compound, theory, total energy change from the initial state [eV]
"Si: silicon with 1 N and 2 O added, and 2 Si removed, in charge state −1, structure 0111a0", PBEsol, -0.21
"HfO2: monoclinic HfO2 with 4 O added, structure 0745c8", PBEsol, -0.33